Simulation summary

At the r2SCAN level, BaSi (space group Pnma) shows a lightness in the CIE L*a*b* color space of 68, a CIELAB a* of 0.00, a color parameter b* of -7 and a C*_ab of 7.
At the r2SCAN with HSE06 band edges level, S vacancy in Bi2O2S (space group I4/mmm) (remark: further charges may be stable; By its imaginary polar vibration the perfect crystal would distort at 0 K, and these numbers are for the undistorted form) shows a trap level E_t − E_v (2+/+) of 1.55 eV, a trap depth E_c − E_t (2+/+) of 0.00 eV, a trap level E_t − E_v (+/0) of 1.55 eV and a trap depth E_c − E_t (+/0) of 0.00 eV.
According to r2SCAN with HSE06 band edges, the Al_N defect in Al11O15N (space group P1) has a trap depth E_c − E_t (4+/3+) of 1.73 eV, a trap level E_t − E_v (3+/+) of 4.92 eV, a trap depth E_c − E_t (3+/+) of 1.03 eV, a trap level E_t − E_v (+/0) of 5.15 eV and a trap depth E_c − E_t (+/0) of 0.80 eV.
According to r2SCAN, Ba17MnCr12S36(110) surface (space group P1) has a surface energy γ of 0.59 J m-2.
According to Boltzmann equation in PET-MAD, on a structure that the potential relaxed and DFT didn't, Y2O2(O2) (space group C2/m) (temperature: 600) has a mean lattice thermal conductivity κ_L at 600 K (BTE, machine learning potential) of 7.86 W m-1 K-1, a BTE-calculated κ_latt in the direction of easiest heat flow at 600 K (ML interatomic potential) of 8.62 W m-1 K-1, a smallest principal value of the MLIP-based BTE lattice thermal conductivity tensor at 600 K of 6.68 W m-1 K-1, a κ_ph anisotropy ratio (max/min, 600 K, MLFF + BTE) of 1.29, a κ_L,avg (600 K, isotopically pure, BTE, MLIP) of 7.86 W m-1 K-1 and a phonon ⟨Γ/ω⟩ at 600 K (MLIP, BTE) of 3.00 %.
According to r2SCAN+rVV10, CuAlCOCl4 (space group P-1) has a dE_g/dP of -119 meV/GPa, a calculated ∂E_g/∂(ln V) of 1.35 eV, a calculated direct-gap volume deformation potential a_V of 1.09 eV and a bulk modulus −V(∂P/∂V) of 11.4 GPa.
According to r2SCAN, Y4GaAsSe2 (space group P2/m) has an unscreened plasma energy of the conduction electrons of 2.38 eV, an unscreened plasma energy (minimum over polarisation directions) of 2.20 eV, an energy of the lowest plasmon mode of 15.85 eV, a solar absorptance at zero transmittance of 60 %, a luminous transmittance of a 10 nm thick film of 48 % and a hyperbolic bandwidth of 0.00 eV.
At the r2SCAN level, YTiGe (space group I4/mmm) shows a maximum phonon wavenumber of 252 cm⁻¹, an average phonon frequency ⟨ω⟩ of 165 cm⁻¹, a Debye temperature from the mean phonon frequency of 316 K, a maximum phonon gap width Δω_max of 0 cm⁻¹, a phonon zero-point energy E_ZP of 30.6 meV per atom and a specific heat capacity at constant volume c_V (T = 298 K) of 0.338 J g⁻¹ K⁻¹.
At the HSE06 level, Ag2SiS2Te (space group Imm2) shows a calculated band gap E_g of 1.69 eV.
According to MACE-MPA-0 (machine-learned potential), Sn substituting for Sb in Sc4SbTe3 (space group Cmmm) (1 in 4) has a ΔE_sub of 0.49 eV.
At the r2SCAN+rVV10 level, ordered La3SnTe0.5Se1.5 (space group C2/m) shows a La 5d electron count per atom (filled states) of 2.0, a barycentre of the filled part of the La 5d band referenced to the Fermi energy of -2.63 eV, a La 4f electron count per atom (filled states) of 0.2, a barycentre of the filled part of the La 4f band referenced to the Fermi energy of -1.93 eV, a Sn 5s electron count per atom (filled states) of 1.3 and a barycentre of the filled part of the Sn 5s band referenced to the Fermi energy of -6.78 eV.
At the DD-r2SCANH level, CaC2-III (space group C2/m) shows a difference between the lowest direct and fundamental band gaps (E_dir − E_g) in DD-r2SCANH of 0.67 eV.
At the r2SCAN level, V3B4 (space group Immm) shows an electron-phonon coupling strength of 0.28, a relative contribution of the three lowest phonon branches to λ of 25 %, a superconducting transition temperature of 0.00 K, a superconducting critical temperature T_c (anisotropic calculation) of 0.00 K, a phonon-enhanced Sommerfeld coefficient of 8.1 mJ/(K² mol of formula units) and an electronic density of states N(E_F) for both spin directions of 0.38 per eV per atom.
According to HSE06+SOC, Ba3ZnON2 (space group P4/mmm) has a σ/τ (undoped, 600 K) of 6e-05 ×10¹⁸ per Ω m s and a σ/τ (undoped, 900 K) of 0.0065 ×10¹⁸ per Ω m s.
At the r2SCAN level, Yb2WO6 (space group P2/c) shows a W–O nearest-neighbor distance of 1.84 Å and an Yb–O nearest-neighbor distance of 2.21 Å.
At the r2SCAN+SOC level, RbTlS2 (space group I4/mcm) shows a spin-orbit-induced spin splitting in the valence band of 0.00 meV, a valence-band spin-splitting constant of 0.00 eV Å, a spin splitting Δ_CB of 0.00 meV and a conduction-band spin-splitting coefficient α of 0.00 eV Å.
According to r2SCAN, LiBa4Sb3O12 (space group Im-3m) has a bulk modulus K of 119 GPa.
At the r2SCAN level, beta-Li2SO4 shows a distance to the convex hull of 0.0 meV per atom, a cohesion energy of 4.54 eV atom⁻¹ and a ρ of 2.24 g/cc. In experiments on Li2SO4 (P21/c), the density is 2.22 g/cm³ (monoclinic).
According to r2SCAN, Ni2Pt(001) surface (space group C2/m) (half a plane of Ni termination above Ni and Pt) has a change in distance of the outermost Ni atoms from the slab midplane on relaxation of -0.29 Å.
At the r2SCAN+U level, Y3Mn2Sb3O14 (space group R-3m) shows a modulus of rigidity of 95.2 GPa, a modulus of elasticity of 242 GPa, a Poisson's ratio ν of 0.27, a ρ of 5.88 g/cc, a bulk modulus −V(∂P/∂V) of 174 GPa and a universal elastic anisotropy index of 0.05.
At the r2SCAN+rVV10 level, ScCo3C(110) surface (space group Pm-3m) shows a surface energy γ of 2.81 J m-2.
According to r2SCAN, LiCrSnS4 (space group Imma) (at 300 K) has a phonon frequency below which 50% of the heat is carried for a grain size of 100 nm of 70 cm⁻¹ and a phonon frequency below which 90% of the heat is carried for a grain size of 100 nm of 230 cm⁻¹.
According to r2SCAN+rVV10, Cs2YPaSe4 (space group P2/m) has a density of states at the Fermi level with spin-orbit coupling of 0.41 per eV per atom.
According to HSE06, NaTl2PuF6 (space group C2/m) has a calculated band gap E_g of 2.28 eV.
At the r2SCAN with HSE06 band edges level, Sn on S's site in SnS2 (space group Fd-3m) (remark: further charges may be stable) shows a zero-phonon line energy E_ZPL for capture of a hole by the defect with charge +2 of 1.26 eV, a relaxation energy E_rel (hole capture, initial charge +2) of 0.52 eV, an average phonon energy for hole capture in charge state +2 of 24 meV, a lower-bound estimate of the Huang–Rhys parameter S for hole trapping in charge state +2 of 21.5, a crossing-point barrier for nonradiative multiphonon hole capture by the center in charge state +2 of 0.26 eV and an emission peak energy for radiative hole capture in charge state +2 of 0.74 eV.
According to r2SCAN, 193Ir Mössbauer spectroscopy of Y2IrAgGa4 (space group Amm2) has a δ_IS (Ir, rel. to Ir metal) of -0.06 mm/s.
According to LDA+SOC, NaNbS2 (space group P-6m2) (-3% biaxial strain in the (0001) plane, other dimensions held) has a calculated band gap E_g of 0.52 eV.
At the SevenNet-0 (machine-learned potential) level, Cu2Cr3VS8 (space group R-3m) shows a ΔE_f of -0.69 eV atom⁻¹.
At the r2SCAN+SOC level, SbTeI (space group C2/m) (remark: The undoped crystal's own electrons and holes change the coefficient by 10 μV/K or more up to 10¹⁹ per cm³ at 900 K, and the second set's often at heavier doping and lower temperature too. Those values hang on the gap, and on giving electrons and holes the same relaxation time. r2SCAN usually makes a gap too narrow. HSE06 gives these bands a gap of 1.04 eV) shows an intrinsic Seebeck coefficient along the direction of highest electrical conductivity at 600 K of -566 μV/K, an intrinsic Seebeck coefficient along the direction of highest electrical conductivity at 900 K of -363 μV/K, a Seebeck coefficient α without doping (second most conductive axis, T = 600 K) of -444 μV/K, a Seebeck coefficient α without doping (second most conductive axis, T = 900 K) of -316 μV/K, a Seebeck coefficient α without doping (third most conductive axis, T = 600 K) of 122 μV/K and a Seebeck coefficient α without doping (third most conductive axis, T = 900 K) of 99 μV/K.
According to r2SCAN+rVV10, a film of CuAu(101) on HfO2(110) (polar orthorhombic hafnia type) (remark: this method failed a lab check: a work of adhesion's change between two substrates) has an interfacial cleavage energy of 1.19 J m-2, a work of adhesion (capped at twice the metal surface energy) of 1.19 J m-2 and a contact angle (CA) of 99 deg.
According to BLYP, ZnPbTe2 (space group P-4m2) has a highest phonon frequency at q = 0 for the cell used in the calculation of 132.5 cm⁻¹.
At the r2SCAN+rVV10 level, AuBi2As (space group R3m) shows a reflectance at 450 nm of 78 %, a reflectance at 550 nm of 76 %, a reflectance at 633 nm of 78 % and a reflectance at 650 nm of 78 %.